DFT results

1. Cu3S3Tm in R-3: HSE06 volume of the unit cell (hexagonal axes) 733.7 Å³, number of atoms in the cell 42
2. CHf3N3Ti in Cm: PET-MAD-S 1.6 (machine-learned potential) volume of the unit cell 181.6 Å³, number of atoms in the cell 16, volume per atom 11.35 Å³
3. AlCo2Ti2 in Immm: vdW-DF3-opt1 volume of the unit cell 134.2 Å³, number of formula units Z 2
4. Al5PdY3 in P-62m: PET-MAD-S 1.6 (machine-learned potential) volume of the unit cell 185.7 Å³, number of atoms in the cell 9, volume per atom 20.63 Å³
5. Ba2HfNb4O9 in P4/mmm: r2SCAN volume of the unit cell 217.4 Å³, number of atoms in the cell 16
6. CoSn3Tc2 in Cmmm: r2SCAN volume of the unit cell (12 atoms) 231.8 Å³
7. AsNbO4 in Pnna: MACE-MPA-0 (machine-learned potential) volume of the unit cell (Z = 4) 344.0 Å³
8. Ca2Ni3P4Ru in P-4m2: r2SCAN volume of the unit cell 146.3 Å³, number of formula units Z 1
9. lithium iron(III) oxide in Pna2_1: r2SCAN+U volume of the unit cell 176.6 Å³, number of atoms in the cell 16
10. CaEu2O8V2 in R-3m: r2SCAN volume of the unit cell (hexagonal axes, Z = 3) 523.4 Å³
11. Ca3OBr6 in P-3: r2SCAN+rVV10 volume of the unit cell 597.8 Å³, number of formula units Z 2, volume per atom 29.89 Å³
12. CrFe3Ti4 in P4/mmm: PBEsol volume of the unit cell (8 atoms) 101.6 Å³
13. B2 nickel monoaluminide in Pm-3m: PBE volume of the unit cell 24.25 Å³, number of atoms in the cell 2
14. Cd5Mg3Te8 in Pm: LDA volume of the unit cell 532.6 Å³, number of atoms in the cell 16
15. GaN3TiZn in R3m: r2SCAN volume of the unit cell (hexagonal axes) 195.7 Å³, number of formula units Z 3
16. SbSeTi in Immm: r2SCAN volume of the unit cell (12 atoms) 254.3 Å³
17. AsFO4V in P2_12_12_1: r2SCAN+U+rVV10 volume of the unit cell 402.1 Å³, number of formula units Z 4
18. Ge2La2Te in R-3m: PET-OMat-S (machine-learned potential) volume of the unit cell (hexagonal axes) 425.4 Å³, number of formula units Z 3, volume per atom 28.36 Å³
19. AlIrTi in P-62m: r2SCAN volume of the unit cell 135.8 Å³, number of formula units Z 3
20. Mo6TlS8 in R-3: vdW-DF-cx volume of the unit cell (hexagonal axes, Z = 3) 842.3 Å³, volume per atom 18.72 Å³
21. CuGeZr in P4/nmm: N12 volume of the unit cell (Z = 2) 95.33 Å³, volume per atom 15.89 Å³
22. Cl4CsMo in Cmcm: r2SCAN+U+rVV10 volume of the unit cell 751.2 Å³, number of atoms in the cell 24
23. Co2Fe2MnSc in Imm2: r2SCAN+rVV10 volume of the unit cell (Z = 2) 159.4 Å³
24. 1T-hafnium diselenide in P-3m1: PBE+D3(BJ) volume of the unit cell 72.64 Å³, number of atoms in the cell 3
25. Pb3Se4Sn in C2/m: HSE06 volume of the unit cell (Z = 2) 461.3 Å³
26. Sm3Co11B4 in P6/mmm: PBE volume of the unit cell (Z = 1) 218.0 Å³
27. BRe3 in Cmcm: r2SCAN volume of the unit cell (16 atoms) 196.8 Å³, volume per atom 12.30 Å³
28. Mg2N8VZr4 in I4/mmm: r2SCAN volume of the unit cell (Z = 2) 351.9 Å³
29. La2Mg3Sr in P4/mmm: MACE-MPA-0 (machine-learned potential) volume of the unit cell 196.4 Å³, number of atoms in the cell 6
30. Br6Fe2Mg in Pnnm: r2SCAN+U+rVV10 volume of the unit cell 451.4 Å³, number of atoms in the cell 18, volume per atom 25.08 Å³
31. CuLuOS in Cmme: r2SCAN+D3(BJ) volume of the unit cell (Z = 4) 243.3 Å³
32. LiNdOS in P4/nmm: PBEsol volume of the unit cell 127.7 Å³, number of formula units Z 2, volume per atom 15.96 Å³